{"formula": "Mg5Hg3Sb", "sg": "P63/mcm, No. 193", "xc": "r2SCAN meta-GGA", "formation energy from the elements [eV atom⁻¹]": -0.2}
{"formula": "RuO2", "sg": "P42/mnm", "xc": "anisotropic Eliashberg theory in PBEsol", "anisotropic Eliashberg Tc [K]": 24.3}
{"formula": "CaLuPd2", "sg": "Fm-3m", "xc": "DFT (PBEsol)", "formation energy from the elements [eV atom⁻¹]": -0.7}
{"formula": "CsSiBr3", "sg": "R3m, No. 160", "xc": "r2SCAN meta-GGA", "calculated bandgap [eV]": 1.5}